First-principles data

At the r2SCAN+rVV10 level, C5H11O6P (P-1) shows a stiffness coefficient c11 of 24.0 GPa, a stiffness coefficient c12 of 9.7 GPa, a stiffness coefficient c13 of 11.2 GPa, a stiffness coefficient c22 of 17.6 GPa, a stiffness coefficient c23 of 11.1 GPa and a stiffness coefficient c33 of 24.1 GPa.
According to r2SCAN+U, MgNiCo2O6 (No. 2) has a stiffness coefficient c44 of 70.7 GPa, a stiffness coefficient c55 of 88.2 GPa, a stiffness coefficient c66 of 64.8 GPa, a stiffness coefficient c14 of 18.0 GPa, a stiffness coefficient c15 of 5.3 GPa and a stiffness coefficient c16 of -3.7 GPa.
According to r2SCAN, Zr3Ru2Ga4 (C2/m) has a stiffness coefficient c44 of 50.7 GPa, a stiffness coefficient c55 of 53.0 GPa, a stiffness coefficient c66 of 90.5 GPa, a stiffness coefficient c15 of 4.1 GPa, a stiffness coefficient c25 of 1.8 GPa and a stiffness coefficient c35 of -49.3 GPa.
At the r2SCAN level, BaMgAuAl2 (No. 44) shows a stiffness coefficient c11 of 101 GPa, a stiffness coefficient c12 of 22.8 GPa, a stiffness coefficient c13 of 44.9 GPa, a stiffness coefficient c22 of 103 GPa, a stiffness coefficient c23 of 40.4 GPa and a stiffness coefficient c33 of 84.1 GPa.